formula	space group	functional	result
PtNiSi₂	No. 31	DFT (PBE)	unit cell volume 111.1 Å³; number of atoms in the cell 8
Nb₃PdH₃	No. 123	DFT (PBE)	unit cell volume 75.46 Å³; number of formula units Z 1; volume per atom 10.78 Å³
B₂PSb	No. 160	DFT (LDA)	unit cell volume (hexagonal axes) 347.3 Å³; number of formula units Z 6
LiMo3S6	P-3m1	vdW-DF-C09	unit cell volume 161.1 Å³; number of atoms in the cell 10; volume per atom 16.11 Å³